- Na2H(OH) (space group Pma2): DFT (PBE) total magnetic moment 0.00 μB/formula unit